compound; space group; functional; result
Al4SnO8; C2/m; rigid-ion Morse (force field); "volume of the unit cell 265.3 Å³; number of atoms in the cell 26"
Re₂SiGe; P2₁, monoclinic; HISS; "volume of the unit cell 110.5 Å³; number of formula units Z 2"
CoCuAu2In2; C2/m; PBEsol; volume of the unit cell (12 atoms) 219.5 Å³
Nb4MoGe2P; I4/mcm; r2SCAN; "volume of the unit cell 506.2 Å³; number of formula units Z 4; volume per atom 15.82 Å³"